{"compound": "rhombohedral Ag6Sn", "space_group": "R-3m, #166", "method": "PBEsol", "mean atomic volume [A^3/atom]": 17.6}
{"compound": "hexagonal EuZn5", "space_group": "P6/mmm, #191", "method": "r2SCAN+rVV10", "volumetric mass density [g/cm3]": 7.71, "signed distance to the hull of all other phases (positive above) [meV atom⁻¹]": -20, "cohesive energy per atom [eV atom⁻¹]": 2.10, "N(E_F) [per eV per atom]": 0.47}
{"compound": "monoclinic Cu(O2)F3", "space_group": "P2/m, #10", "method": "HSE06", "optical permittivity ε_opt": 5.34, "index of refraction (n)": 2.31, "Δn": 0.686, "below-gap reflectance": 0.157, "electronic contribution to the polarizability [Å³ per formula unit]": 10.2}
{"compound": "Cr3Mo electrode on alumina", "method": "r²SCAN", "remark": "a learned potential made the glass; this method failed a lab check: effective work function on HfO₂", "EWF [eV]": 4.06}